Computed values

crystal, symmetry, functional, result
Au, Fm-3m, CHGNet 0.3.0 (machine-learned potential), volume of the unit cell 72.60 Å³; number of atoms in the cell 4; volume per atom 18.15 Å³
orthorhombic Ag₃AsS₄, "Pmn2₁, no. 31", r²SCAN, volume of the unit cell (Z = 2) 360.2 Å³
hexagonal C₂CrSc, "P6₃/mmc, no. 194", r²SCAN, volume of the unit cell 83.28 Å³; number of formula units Z 2
orthorhombic B₆LaNi₁₂, "Cmc2₁, no. 36", B3LYP, volume of the unit cell 801.0 Å³; number of formula units Z 4
Pt2IrSi3, P4/mmm, PBEsol, volume of the unit cell 83.10 Å³; number of formula units Z 1
orthorhombic S₃TeVW, "Pmn2₁, no. 31", PBE+D3(BJ), volume of the unit cell (12 atoms) 224.3 Å³
orthorhombic Si₂TaTi, "Immm, no. 71", r²SCAN, volume of the unit cell (Z = 2) 120.3 Å³
rhombohedral GaLiTe₂, "R3m, no. 160", revPBE+D3(BJ), volume of the unit cell (hexagonal axes) 335.5 Å³; number of atoms in the cell 12
TaNbB4, Cmmm, r²SCAN+SOC, volume of the unit cell 440.0 Å³; number of formula units Z 8
rhombohedral AgLuO₂, "R3̄m, no. 166", PET-MAD-S 1.6+D3(BJ) (machine-learned potential), volume of the unit cell (hexagonal axes) 160.7 Å³; number of formula units Z 3
CsKH2Cl4, I422, LDA, volume of the unit cell 389.0 Å³; number of formula units Z 2; volume per atom 24.31 Å³
SiCl2F3I, Cmce, rVV10, volume of the unit cell (Z = 8) 1257 Å³
orthorhombic BeF₃O₂P, "Ima2, no. 46", r²SCAN, volume of the unit cell (28 atoms) 390.3 Å³
tetragonal GaLiS₂, "I4̄2d, no. 122", rev-vdW-DF2, volume of the unit cell 323.8 Å³; number of formula units Z 4
tetragonal FTl, "P4/nmm, no. 129", r²SCAN+rVV10, volume of the unit cell (Z = 2) 81.40 Å³
Ir3PtAl4, Pmmm, r²SCAN, volume of the unit cell 109.6 Å³; number of formula units Z 1